Calculated properties

rVV10 predicts that AuAlSe$_2$ (Pccm, no. 49) has a unit cell volume of 209.4 Å³ and a number of formula units Z of 2.
r²SCAN predicts that Zr$_2$Co (I4/mcm, no. 140) has a unit-cell volume (12 atoms) of 221.2 Å³.
GFN1-xTB (tight binding) predicts that SnSi$_4$C$_2$Ge$_3$ (Imm2, no. 44) has a conventional cell volume of 359.9 Å³ and a number of formula units Z of 2.
r²SCAN+rVV10 gives ordered LiGa$_{0.5}$Al$_{0.5}$O$_2$ (Pc, no. 7) a unit cell volume of 164.5 Å³ and a number of atoms in the cell of 16.
vdW-DF-cx gives Hf2TiSi3C6 (P31m) a conventional cell volume of 152.6 Å³ and a number of formula units Z of 1.
PBEsol predicts that Mn$_3$FeRu$_{12}$ (Im$\bar{3}$m, no. 229) has a conventional cell volume (Z = 2) of 410.9 Å³.
r²SCAN gives Co$_3$RhSb$_8$ (P1, no. 1) a unit-cell volume (Z = 1) of 247.1 Å³.
MACE-MPA-0 (machine-learned potential) predicts that CuAlCr$_4$S$_8$ (F$\bar{4}$3m, no. 216) has a volume of the unit cell (56 atoms) of 986.6 Å³.